Computed values

r2SCAN run on Ba4Sr4Ca5 (I4/m, No. 87) finished: average net Bader charge per Ba atom = 0.44 e, average net Bader charge per Ca atom = -0.45 e
r2SCAN+rVV10 run on C7H7ClCoN2O4 (C2/c) finished: average net Bader charge per Co atom = 1.43 e, average net Bader charge per C atom = 0.87 e, average net Bader charge per O atom = -1.27 e, average net Bader charge per N atom = -1.35 e, average net Bader charge per H atom = 0.15 e, average net Bader charge per Cl atom = -0.73 e
r2SCAN run on ScPd9Zn2 (P4/mmm, No. 123) finished: average net Bader charge per Sc atom = 1.67 e, average net Bader charge per Pd atom = -0.31 e, average net Bader charge per Zn atom = 0.56 e
r2SCAN run on CaMgRhIn3 (Pmma, No. 51) finished: average net Bader charge per Ca atom = 1.36 e, average net Bader charge per Mg atom = 1.53 e, average net Bader charge per Rh atom = -1.61 e, average net Bader charge per In atom = -0.43 e
r2SCAN run on Y2Ni2Ge (C2/c) finished: average net Bader charge per Y atom = 1.55 e, average net Bader charge per Ni atom = -1.02 e, average net Bader charge per Ge atom = -1.07 e
r2SCAN+U run on BaCu(SeO4)2 (P-1) finished: average net Bader charge per Ba atom = 1.71 e, average net Bader charge per Cu atom = 1.37 e, average net Bader charge per Se atom = 2.93 e, average net Bader charge per O atom = -1.12 e
r2SCAN run on Cs2NaC6N9 (P63/m) finished: average net Bader charge per Cs atom = 0.91 e, average net Bader charge per Na atom = 0.89 e, average net Bader charge per C atom = 1.74 e, average net Bader charge per N atom = -1.46 e
r2SCAN+rVV10 run on Y6Sn2TeSe3 (C2/m, No. 12) finished: average net Bader charge per Y atom = 1.69 e, average net Bader charge per Sn atom = -1.98 e, average net Bader charge per Te atom = -1.48 e, average net Bader charge per Se atom = -1.58 e
r2SCAN run on Zr3AuAl3 (Cmcm, No. 63) finished: average net Bader charge per Zr atom = 1.21 e, average net Bader charge per Au atom = -2.79 e, average net Bader charge per Al atom = -0.28 e
r2SCAN run on Fe4IrGa (P4/mmm, No. 123) finished: average net Bader charge per Fe atom = 0.23 e, average net Bader charge per Ir atom = -0.91 e, average net Bader charge per Ga atom = -0.02 e
r2SCAN run on Sr2MgIr3Ga4 (P-4m2, No. 115) finished: average net Bader charge per Sr atom = 1.39 e, average net Bader charge per Mg atom = 1.52 e, average net Bader charge per Ir atom = -1.52 e, average net Bader charge per Ga atom = 0.07 e
r2SCAN run on Ra2AmNbO6 (Fm-3m, No. 225) finished: average net Bader charge per Ra atom = 1.62 e, average net Bader charge per Am atom = 2.04 e, average net Bader charge per Nb atom = 2.84 e, average net Bader charge per O atom = -1.35 e
r2SCAN+rVV10 run on Cs2RbTl3Br6 (C2/m, No. 12) finished: average net Bader charge per Cs atom = 0.83 e, average net Bader charge per Rb atom = 0.84 e, average net Bader charge per Tl atom = 0.68 e, average net Bader charge per Br atom = -0.75 e
r2SCAN run on Ni2RhPt3 (Cmmm) finished: average net Bader charge per Ni atom = 0.44 e, average net Bader charge per Rh atom = 0.18 e, average net Bader charge per Pt atom = -0.35 e
r2SCAN run on WMn2B4 (Immm, No. 71) finished: average net Bader charge per W atom = 1.20 e, average net Bader charge per Mn atom = 0.72 e, average net Bader charge per B atom = -0.66 e
r2SCAN run on Ti2BC (Cmcm, No. 63) finished: average net Bader charge per Ti atom = 1.62 e, average net Bader charge per B atom = -1.28 e, average net Bader charge per C atom = -1.96 e
r2SCAN+rVV10 run on BaCa2SbAs (P4mm) finished: average net Bader charge per Ba atom = 1.37 e, average net Bader charge per Ca atom = 1.38 e, average net Bader charge per Sb atom = -2.06 e, average net Bader charge per As atom = -2.07 e
r2SCAN run on SrZr(PO4)2 (C2/m) finished: average net Bader charge per Sr atom = 1.73 e, average net Bader charge per Zr atom = 2.80 e, average net Bader charge per P atom = 3.89 e, average net Bader charge per O atom = -1.54 e
r2SCAN+rVV10 run on Cs3Na3MgI8 (R-3m, No. 166) finished: average net Bader charge per Cs atom = 0.81 e, average net Bader charge per Na atom = 0.87 e, average net Bader charge per Mg atom = 1.68 e, average net Bader charge per I atom = -0.84 e
r2SCAN run on Y3Ag4Zn2 (C2/m, No. 12) finished: average net Bader charge per Y atom = 1.65 e, average net Bader charge per Ag atom = -1.02 e, average net Bader charge per Zn atom = -0.44 e
r2SCAN run on Na5VO4F2 (Amm2) finished: average net Bader charge per Na atom = 0.88 e, average net Bader charge per V atom = 2.23 e, average net Bader charge per O atom = -1.22 e, average net Bader charge per F atom = -0.89 e
r2SCAN+rVV10 run on CsK3H4 (I4/mmm) finished: average net Bader charge per Cs atom = 0.73 e, average net Bader charge per K atom = 0.79 e, average net Bader charge per H atom = -0.78 e
r2SCAN run on MnFeCoGa (Pmmm, No. 47) finished: average net Bader charge per Mn atom = 0.38 e, average net Bader charge per Fe atom = 0.04 e, average net Bader charge per Co atom = -0.24 e, average net Bader charge per Ga atom = -0.19 e
r2SCAN run on TlRu(PO4)2 (R-3, No. 148) finished: average net Bader charge per Tl atom = 0.88 e, average net Bader charge per Ru atom = 2.29 e, average net Bader charge per P atom = 3.86 e, average net Bader charge per O atom = -1.36 e
r2SCAN run on Ba2PdNbO6 (Fm-3m, No. 225) finished: average net Bader charge per Ba atom = 1.60 e, average net Bader charge per Pd atom = 1.30 e, average net Bader charge per Nb atom = 2.76 e, average net Bader charge per O atom = -1.21 e
r2SCAN+rVV10 run on (C2H6OS)(CHBr3) (Cc, No. 9) finished: average net Bader charge per C atom = -0.17 e, average net Bader charge per H atom = 0.10 e, average net Bader charge per O atom = -1.33 e, average net Bader charge per S atom = 1.28 e, average net Bader charge per Br atom = -0.04 e
r2SCAN run on Nb2V3Mo6 (C2/m, No. 12) finished: average net Bader charge per Nb atom = 0.20 e, average net Bader charge per V atom = 0.56 e, average net Bader charge per Mo atom = -0.35 e
r2SCAN+U run on MgMn4O8 (Pc) finished: average net Bader charge per Mg atom = 1.76 e, average net Bader charge per Mn atom = 1.90 e, average net Bader charge per O atom = -1.17 e
r2SCAN run on LaYFe2Si2 (P4mm, No. 99) finished: average net Bader charge per La atom = 1.23 e, average net Bader charge per Y atom = 1.50 e, average net Bader charge per Fe atom = -0.17 e, average net Bader charge per Si atom = -1.19 e
r2SCAN run on BaIr2B2 (I4/mmm) finished: average net Bader charge per Ba atom = 1.30 e, average net Bader charge per Ir atom = -0.59 e, average net Bader charge per B atom = -0.06 e
r2SCAN+rVV10 run on CHO (P-1) finished: average net Bader charge per C atom = 0.68 e, average net Bader charge per H atom = 0.55 e, average net Bader charge per O atom = -1.24 e
r2SCAN run on La7Y (P-6m2) finished: average net Bader charge per La atom = 0.00 e, average net Bader charge per Y atom = -0.01 e